Simulation summary

We ran PBEsol on Ag2GeO3 [Cc] and found that its cell volume V is 354.4 Å³ and its number of formula units Z is 4.
When Sc5HfZr2 [Pbam] is calculated with r2SCAN, the cell volume V (Z = 2) is 381.8 Å³.
We ran PET-OMat-S (machine-learned potential) on Co2BiCu2In [P3m1] and found that its volume of the unit cell (Z = 1) is 95.15 Å³.
We ran LDA on CaCd2P2 [P-3m1, #164] and found that its unit cell volume (Z = 1) is 104.6 Å³.
When PtAu2 [I4/mmm, #139] is calculated with EAM (force field), the unit cell volume is 98.38 Å³, the number of formula units Z is 2 and the volume per atom is 16.40 Å³.
We ran r2SCAN+rVV10 on Cs5B2C4 [C222_1, #20] and found that its unit-cell volume is 2027 Å³ and its number of atoms in the cell is 44.
We ran LDA on Ta2NiBe2 [P4/mbm, #127] and found that its unit cell volume is 118.6 Å³ and its number of atoms in the cell is 10.
We ran SevenNet-l3i5 (machine-learned potential) on SrCaPb2S6 [I-42m, #121] and found that its conventional cell volume (20 atoms) is 560.1 Å³.
We ran PBEsol on GdZn2SiGe [I4mm] and found that its conventional cell volume (Z = 2) is 176.8 Å³.
We ran rMS-RPBEl on U2Nb [P6/mmm, #191] and found that its volume of the unit cell (Z = 1) is 55.40 Å³ and its volume per atom is 18.47 Å³.
We ran PBE+D3(BJ) on TiS2 [P63mc] and found that its unit-cell volume is 110.7 Å³ and its number of atoms in the cell is 6.
When K4W3O10 [I4/mmm, #139] is calculated with r2SCAN, the cell volume V (34 atoms) is 447.8 Å³.
When NaCl-type GaN is calculated with SCAN, the volume of the unit cell is 75.47 Å³, the number of atoms in the cell is 8 and the volume per atom is 9.434 Å³.
We ran PBE0 on Ba3ZnNb2O9 [P-3m1, #164] and found that its unit cell volume is 205.1 Å³ and its number of formula units Z is 1.
When Pt is calculated with r2SCAN, the conventional cell volume (4 atoms) is 61.32 Å³.
When Nb2TiAlC2 [P6_3mc, #186] is calculated with N12, the cell volume V is 154.7 Å³, the number of formula units Z is 2 and the volume per atom is 12.89 Å³.
We ran r2SCAN on CsLiCd3O4 [C2/m, #12] and found that its unit cell volume (Z = 4) is 574.6 Å³.
When In2TaNbO6 [Imm2, #44] is calculated with r2SCAN, the cell volume V is 596.0 Å³ and the number of formula units Z is 4.
We ran PBEsol on PtCuO4 [I4_1md, #109] and found that its cell volume is 244.4 Å³, its number of formula units Z is 4 and its volume per atom is 10.19 Å³.
We ran vdW-DF-cx on Li2MgY3S6 [C2/m, #12] and found that its cell volume V is 468.6 Å³ and its number of formula units Z is 2.
We ran HSE06 on CaIn4Sb2 [C2/m, #12] and found that its unit cell volume is 385.6 Å³ and its number of formula units Z is 2.
We ran PBEsol on LiAuP2 [C2/m, #12] and found that its cell volume (8 atoms) is 147.1 Å³.
When Lu2Si2O7 [Fd-3m, #227] is calculated with r2SCAN, the unit cell volume (88 atoms) is 865.0 Å³ and the volume per atom is 9.829 Å³.
When MoRh5 [P-62m, #189] is calculated with HSE06, the volume of the conventional unit cell is 81.95 Å³ and the number of formula units Z is 1.
When ScBiFe2O6 [R3, #146] is calculated with MACE-MPA-0 (machine-learned potential), the conventional cell volume (hexagonal axes) is 367.8 Å³ and the number of atoms in the cell is 30.
When FeB-type ZrSi is calculated with vdW-DF-cx, the conventional cell volume is 139.5 Å³ and the number of formula units Z is 4.
When LiH2PO2 [C2/m] is calculated with r2SCAN+rVV10, the unit-cell volume is 292.1 Å³ and the number of atoms in the cell is 24.
When Ta5Co4Mo [P4/mmm, #123] is calculated with HSE06, the cell volume V is 144.3 Å³ and the number of atoms in the cell is 10.
We ran r2SCAN on Zr2Ti4Co3N3 [C2/c, #15] and found that its volume of the unit cell is 598.6 Å³, its number of formula units Z is 4 and its volume per atom is 12.47 Å³.
We ran PBE+D3 on CuBiO2 [P3m1, #156] and found that its unit cell volume is 67.87 Å³ and its number of atoms in the cell is 4.
We ran r2SCAN+rVV10 on Ba2OTe [P4/nmm, #129] and found that its cell volume is 253.6 Å³ and its number of formula units Z is 2.
When MgNb6O16 [P1] is calculated with r2SCAN, the cell volume is 276.9 Å³, the number of formula units Z is 1 and the volume per atom is 12.04 Å³.